DFT results

compound & space group & method & remark & magnetic moment [μB/formula unit] \\
\hline
Fe20V3Ta5Lu2 & I-4m2, No. 119 & r²SCAN & - & 34.61 \\
Fe2SiGe & P2_1, No. 4 & N12 & other calculations of this phase find no net moment & 1.67 \\
GaTaTiC & P6_3mc, No. 186 & r²SCAN & - & 0.00 \\
Ta3N & P6_322, No. 182 & r²SCAN & - & 0.00 \\
Zr3N2 & Immm, No. 71 & r²SCAN & - & 0.00 \\
Mg2TaN3 & Cmcm & r²SCAN & - & 0.00 \\
Zn12Ag3IrRh8 & Cmmm, No. 65 & r²SCAN & - & 0.00 \\
Co2Ti2SiGe & P-6m2 & DFT-LDA & another spin order may be lower & 2.03 \\